First-principles data

At the r²SCAN+U+rVV10 level, Rh2O3(II)-type ferric oxide shows a unit cell volume of 195.8 Å³, a number of atoms in the cell of 20 and a volume per atom of 9.790 Å³.

According to DFT (LDA), InAl3As2P2 [P3m1] has a unit cell volume (8 atoms) of 178.8 Å³.

According to PET-OMat-S (machine-learned potential), MgMnSeTe [Pm] has a unit cell volume of 92.54 Å³ and a number of atoms in the cell of 4.

At the DFT (PBEsol) level, Am4AsP3 [Pm-3m] shows a unit cell volume of 183.2 Å³ and a number of formula units Z of 1.

According to SevenNet-l3i5 (machine-learned potential), IrTaO4 [I41md] has a unit cell volume of 280.3 Å³, a number of formula units Z of 4 and a volume per atom of 11.68 Å³.

According to DFT (r2SCAN), Ca3WO6 [R-3] has a unit cell volume (hexagonal axes, Z = 6) of 840.0 Å³.

At the MEAM (force field) level, MnFeNi2 [Imm2] shows a unit cell volume (Z = 2) of 92.74 Å³.

At the DFT (r2SCAN) level, KLiCuPO4 [P32] shows a unit cell volume (24 atoms) of 313.7 Å³ and a volume per atom of 13.07 Å³.

At the hybrid DFT (HSE06) level, CsRb2BiF6 [Pmmm] shows a unit cell volume of 207.9 Å³ and a number of atoms in the cell of 10.

According to MACE-MPA-0+D3(BJ) (machine-learned potential), Y4Sc2O9 [P21/c] has a unit cell volume of 870.2 Å³ and a number of atoms in the cell of 60.

According to B3LYP, Ba15LaAcSn15O48 [P1] has a unit cell volume (Z = 1) of 1188 Å³.

At the DFT (PBEsol) level, TiAl4 [I4/m] shows a unit cell volume (10 atoms) of 158.6 Å³.

At the SevenNet-l3i5 (machine-learned potential) level, Y2Pt6B [Fm-3m] shows a unit cell volume (36 atoms) of 600.8 Å³ and a volume per atom of 16.69 Å³.

According to PET-OMat-S (machine-learned potential), InSn [P63/mmc] (remark: doubtful: it relaxed to a cell whose proportions differ from the given one's by over 8%) has a unit cell volume of 119.0 Å³ and a number of atoms in the cell of 4.

According to r²SCAN+SOC, Mo4AlGeC2 [P-6m2] has a unit cell volume (8 atoms) of 106.2 Å³ and a volume per atom of 13.27 Å³.

At the DFT (r2SCAN) level, Li2CuN [P-3m1] shows a unit cell volume (Z = 1) of 42.64 Å³.

At the CHGNet 0.3.0 (machine-learned potential) level, zinc orthovanadate [P-1] shows a unit cell volume (13 atoms) of 171.4 Å³.

At the DFT (r2SCAN) level, NaMgMnH6 [F-43m] shows a unit cell volume of 310.0 Å³ and a number of atoms in the cell of 36.

At the DFT (r2SCAN) level, In2AlPN4 [Pm] shows a unit cell volume of 111.0 Å³ and a number of atoms in the cell of 8.

According to DFT (LDA), NiAuBi2 [P-3m1] has a unit cell volume (4 atoms) of 85.20 Å³.

According to DFT (r2SCAN), FeRuP [Pnma] has a unit cell volume of 156.0 Å³, a number of atoms in the cell of 12 and a volume per atom of 13.00 Å³.

According to DFT (PBE), YIr [P63/mmc] has a unit cell volume of 92.52 Å³ and a number of formula units Z of 2.

At the DFT (r2SCAN) level, LaNiBi [F-43m] shows a unit cell volume (12 atoms) of 301.5 Å³.

According to DFT (PBEsol), tin antimonide [P6/mmm] has a unit cell volume of 54.79 Å³, a number of formula units Z of 1 and a volume per atom of 27.40 Å³.